Simulation summary

GaN, Er incorporated on the Ga sublattice, in the growth that favours it most / r2SCAN with HSE06 band edges / energy of formation for net charge 0 with the electron chemical potential at the VBM 1.56 eV
Al5As3S3 in Pmm2, As self-interstitial, in the growth that favours it most / r2SCAN with HSE06 band edges / energy of formation for net charge +1 with the electron chemical potential at the VBM 1.17 eV / energy of formation for net charge 0 with the electron chemical potential at the VBM 2.52 eV / energy of formation for net charge -1 with the electron chemical potential at the VBM 3.93 eV
BaGeTeO6 in P312, vacancy on the O sublattice, in the growth that favours it most / r2SCAN with HSE06 band edges (remark: further charges may be stable) / energy of formation for net charge +2 with the electron chemical potential at the VBM -3.19 eV / energy of formation for net charge +1 with the electron chemical potential at the VBM -0.89 eV / energy of formation for net charge 0 with the electron chemical potential at the VBM 1.51 eV
Sr2TiO(PO4)2 in Cc, interstitial H atom, in the growth that favours it most / r2SCAN with HSE06 band edges (remark: further charges may be stable) / energy of formation for net charge +1 with the electron chemical potential at the VBM -2.76 eV / energy of formation for net charge 0 with the electron chemical potential at the VBM 0.68 eV
Sr3Ga3SbSi2O14 in P321, vacancy on the O sublattice, site 6g at 0.09 0.22 0.77, in the growth that favours it most / r2SCAN with HSE06 band edges (remark: further charges may be stable; From another starting structure this defect rearranged the whole cell, so a lower form exists, its energies are upper limits, and its levels may be wrong) / energy of formation for net charge +2 with the electron chemical potential at the VBM -3.63 eV / energy of formation for net charge +1 with the electron chemical potential at the VBM -0.82 eV / energy of formation for net charge 0 with the electron chemical potential at the VBM 1.57 eV
TiFeIrAl in F-43m, B incorporated on the Al sublattice, in the growth that favours it most / r2SCAN with HSE06 band edges / energy of formation for net charge 0 with the electron chemical potential at the VBM 2.89 eV
BaSe3 in P-421m, vacancy on the Ba sublattice, in the growth that favours it most / r2SCAN+rVV10 with HSE06 band edges (remark: further charges may be stable) / energy of formation for net charge +4 with the electron chemical potential at the VBM 2.55 eV / energy of formation for net charge +2 with the electron chemical potential at the VBM 2.08 eV / energy of formation for net charge 0 with the electron chemical potential at the VBM 1.90 eV / energy of formation for net charge -2 with the electron chemical potential at the VBM 2.91 eV
AlTaO4 in I41md, interstitial Al, in the growth that favours it most / r2SCAN with HSE06 band edges (remark: further charges may be stable) / energy of formation for net charge +3 with the electron chemical potential at the VBM -7.91 eV / energy of formation for net charge +2 with the electron chemical potential at the VBM -4.42 eV
Mg2SnGeP4 in I-4, vacancy on the P sublattice, in the growth that favours it most / r2SCAN with HSE06 band edges / energy of formation for net charge -3 with the electron chemical potential at the VBM 8.58 eV
Si5O(PO4)6 in R-3, Mn incorporated on the Si sublattice, site 6c at 0 0 0.43, in the growth that favours it most / r2SCAN with HSE06 band edges (remark: further charges may be stable) / energy of formation for net charge 0 with the electron chemical potential at the VBM 2.22 eV / energy of formation for net charge -1 with the electron chemical potential at the VBM 4.85 eV / energy of formation for net charge -2 with the electron chemical potential at the VBM 9.40 eV / energy of formation for net charge -3 with the electron chemical potential at the VBM 18.09 eV
AuGeAs in C2, Si incorporated on the As sublattice, in the growth that favours it most / r2SCAN with HSE06 band edges / energy of formation for net charge 0 with the electron chemical potential at the VBM 0.60 eV / energy of formation for net charge -1 with the electron chemical potential at the VBM 0.61 eV
CuHg2AlSe4 in I-4, Mg incorporated on the Al sublattice, in the growth that favours it most / r2SCAN+rVV10 with HSE06 band edges / energy of formation for net charge 0 with the electron chemical potential at the VBM 1.00 eV / energy of formation for net charge -1 with the electron chemical potential at the VBM 1.02 eV
anti-bixbyite Mg3As2, Ge incorporated on the As sublattice, site 8a at 0 0 0, in the growth that favours it most / r2SCAN with HSE06 band edges / energy of formation for net charge +2 with the electron chemical potential at the VBM 1.30 eV / energy of formation for net charge +1 with the electron chemical potential at the VBM 1.00 eV / energy of formation for net charge 0 with the electron chemical potential at the VBM 1.24 eV / energy of formation for net charge -1 with the electron chemical potential at the VBM 2.08 eV
Cu3PSe2S2 in Pmn21, F incorporated on the Se sublattice, site 2a at 0 0.82 0.13, in the growth that favours it most / r2SCAN with HSE06 band edges / energy of formation for net charge -1 with the electron chemical potential at the VBM 1.83 eV
SrAl2GeO6 in C2/c, Mg incorporated on the Al sublattice, in the growth that favours it most / r2SCAN with HSE06 band edges / energy of formation for net charge +1 with the electron chemical potential at the VBM 2.04 eV / energy of formation for net charge 0 with the electron chemical potential at the VBM 2.92 eV / energy of formation for net charge -1 with the electron chemical potential at the VBM 4.00 eV
Mg4HgS5 in R3m, Li incorporated on the Mg sublattice, site 3a at 0 0 0, in the growth that favours it most / r2SCAN with HSE06 band edges / energy of formation for net charge +1 with the electron chemical potential at the VBM 0.98 eV / energy of formation for net charge 0 with the electron chemical potential at the VBM 0.86 eV / energy of formation for net charge -1 with the electron chemical potential at the VBM 1.24 eV
HgZn3Te4 in Pmn21, Zn antisite on the Hg site, in the growth that favours it most / r2SCAN+rVV10 with HSE06 band edges / energy of formation for net charge 0 with the electron chemical potential at the VBM 0.05 eV
chernovite (YAsO4), vacancy on the As sublattice, in the growth that favours it most / r2SCAN with HSE06 band edges (remark: further charges may be stable) / energy of formation for net charge -5 with the electron chemical potential at the VBM 26.40 eV
SrZn2As2 in P-3m1, vacancy on the As sublattice, in the growth that favours it most / r2SCAN with HSE06 band edges (remark: further charges may be stable) / energy of formation for net charge -3 with the electron chemical potential at the VBM 5.20 eV
Rb3Ac2BiS6 in C2/m, Pb incorporated on the Bi sublattice, in the growth that favours it most / r2SCAN+rVV10 with HSE06 band edges / energy of formation for net charge +1 with the electron chemical potential at the VBM 0.00 eV / energy of formation for net charge 0 with the electron chemical potential at the VBM 0.55 eV / energy of formation for net charge -1 with the electron chemical potential at the VBM 1.48 eV
Zn2SeS in P-4m2, S vacancy, in the growth that favours it most / r2SCAN with HSE06 band edges (remark: further charges may be stable) / energy of formation for net charge +2 with the electron chemical potential at the VBM -0.85 eV / energy of formation for net charge +1 with the electron chemical potential at the VBM 1.09 eV / energy of formation for net charge 0 with the electron chemical potential at the VBM 2.11 eV / energy of formation for net charge -1 with the electron chemical potential at the VBM 4.62 eV / energy of formation for net charge -2 with the electron chemical potential at the VBM 7.01 eV
ScAlCO in P63mc, N on C's site, in the growth that favours it most / r2SCAN with HSE06 band edges (remark: further charges may be stable) / energy of formation for net charge 0 with the electron chemical potential at the VBM 1.08 eV
CuMg2InS4 in I-42m, In antisite on the Mg site, in the growth that favours it most / r2SCAN with HSE06 band edges (remark: further charges may be stable) / energy of formation for net charge +1 with the electron chemical potential at the VBM -1.31 eV / energy of formation for net charge -1 with the electron chemical potential at the VBM 3.55 eV
Sr3Si2As4 in C2/c, Ge on As's site, site 8f at 0.25 0.2 0.28, in the growth that favours it most / r2SCAN+rVV10 with HSE06 band edges (remark: further charges may be stable) / energy of formation for net charge 0 with the electron chemical potential at the VBM 0.99 eV / energy of formation for net charge -1 with the electron chemical potential at the VBM 1.75 eV
Sc2In4O9 in P-3c1, Mg incorporated on the In sublattice, site 4d at 1/3 2/3 0.31, in the growth that favours it most / r2SCAN with HSE06 band edges / energy of formation for net charge +2 with the electron chemical potential at the VBM 1.31 eV / energy of formation for net charge -1 with the electron chemical potential at the VBM 2.66 eV
Ir2S3 in Pbcn, As incorporated on the S sublattice, site 8d at 0.15 0.11 0.39, in the growth that favours it most / r2SCAN with HSE06 band edges / energy of formation for net charge 0 with the electron chemical potential at the VBM 1.94 eV / energy of formation for net charge -1 with the electron chemical potential at the VBM 1.98 eV
hexagonal diamond Si in P63/mmc, In on Si's site, in the growth that favours it most / r2SCAN with HSE06 band edges / energy of formation for net charge 0 with the electron chemical potential at the VBM 1.56 eV / energy of formation for net charge -1 with the electron chemical potential at the VBM 1.60 eV
Ra2SrSe3 in P-3m1, F incorporated on the Se sublattice, site 2d at 1/3 2/3 0.85, in the growth that favours it most / r2SCAN+rVV10 with HSE06 band edges / energy of formation for net charge +1 with the electron chemical potential at the VBM -1.74 eV / energy of formation for net charge 0 with the electron chemical potential at the VBM 1.17 eV
Zn2TeS in Cm, Te vacancy, site 2a at 0.43 0 0.79, in the growth that favours it most / r2SCAN with HSE06 band edges (remark: further charges may be stable) / energy of formation for net charge +2 with the electron chemical potential at the VBM 0.41 eV / energy of formation for net charge 0 with the electron chemical potential at the VBM 2.19 eV
novgorodovaite (Ca2(C2O4)Cl2·2H2O), vacancy on the C sublattice, in equilibrium with the phases into which the crystal would decompose / r2SCAN with HSE06 band edges (remark: further charges may be stable) / energy of formation for net charge +1 with the electron chemical potential at the VBM 1.99 eV / energy of formation for net charge 0 with the electron chemical potential at the VBM 3.42 eV
Tl2HfSe3 in P21/m, vacancy on the Tl sublattice, site 2e at 0.06 0.25 0.16, in the growth that favours it most / r2SCAN+rVV10 with HSE06 band edges / energy of formation for net charge 0 with the electron chemical potential at the VBM 0.22 eV / energy of formation for net charge -1 with the electron chemical potential at the VBM 0.23 eV
CaB2C2 in I4/mcm, vacancy on the C sublattice, in the growth that favours it most / r2SCAN with HSE06 band edges (remark: further charges may be stable) / energy of formation for net charge +4 with the electron chemical potential at the VBM 0.66 eV / energy of formation for net charge +3 with the electron chemical potential at the VBM 0.70 eV / energy of formation for net charge +2 with the electron chemical potential at the VBM 0.63 eV